First-principles data

We ran DFT-r2SCAN on Sr(BF<sub>4</sub>)<sub>3</sub> (P6<sub>3</sub>/m) and found that its net magnetization is 0.053 T and its P(E<sub>F</sub>) is -100 %. When Ac3ZnGe (C2/m) is calculated with DFT-r2SCAN, the net magnetization is 0.045 T. We ran DFT-r2SCAN on Co<sub>5</sub>Al (Cmmm) and found that its net magnetization is 1.42 T and its P(E<sub>F</sub>) is -50 %. We ran r²SCAN+U on Ce<sub>6</sub>NbO<sub>12</sub> (R-3) and found that its net magnetization is 0.20 T and its P(E<sub>F</sub>) is 100 %. We ran DFT-r2SCAN on Ce(IO<sub>3</sub>)<sub>3</sub> (P2<sub>1</sub>/c) and found that its net magnetization is 0.057 T. When ordered Hf<sub>2.5</sub>Zr<sub>1.5</sub>N (Ibam) is calculated with DFT-r2SCAN, the net magnetization is 0.025 T and the P(E<sub>F</sub>) is 1 %. When GaCr<sub>5</sub>S<sub>8</sub> (Cm) is calculated with DFT-r2SCAN, the net magnetization is 0.14 T. When Ni<sub>4</sub>Rh<sub>3</sub>Zn (I4/mmm) is calculated with DFT-r2SCAN, the net magnetization is 0.66 T and the P(E<sub>F</sub>) is -67 %. When YNiRu<sub>2</sub>B (P4/mmm) is calculated with DFT-r2SCAN, the net magnetization is 0.081 T and the P(E<sub>F</sub>) is 47 %. When Tl<sub>5</sub>Mn<sub>3</sub>Cl<sub>12</sub> (P-62m) is calculated with r²SCAN+U+rVV10, the net magnetization is 0.31 T and the P(E<sub>F</sub>) is 64 %. We ran DFT-r2SCAN on La<sub>5</sub>Ir<sub>2</sub>Ag (I4/mcm) and found that its net magnetization is 0.041 T and its P(E<sub>F</sub>) is 8 %. When Bi5Ga2O12 (C2/m) is calculated with DFT-r2SCAN, the net magnetization is 0.044 T and the P(E<sub>F</sub>) is -70 %. We ran r²SCAN+rVV10 on C<sub>14</sub>H<sub>28</sub>MnN<sub>6</sub>O<sub>4</sub>S<sub>2</sub> (P-1) and found that its net magnetization is 0.11 T. We ran DFT-r2SCAN on Sr<sub>3</sub>Rh<sub>2</sub>O<sub>7</sub> (I4/mmm) and found that its net magnetization is 0.16 T and its P(E<sub>F</sub>) is -91 %. We ran DFT-r2SCAN on Li<sub>2</sub>Ba<sub>2</sub>RuO<sub>6</sub> (C2/m) and found that its net magnetization is 0.17 T and its P(E<sub>F</sub>) is 100 %. When NiPd(NH<sub>3</sub>)<sub>4</sub>(C<sub>2</sub>O<sub>4</sub>)<sub>2</sub>·4H<sub>2</sub>O (I222) is calculated with r²SCAN+U+rVV10, the net magnetization is 0.062 T.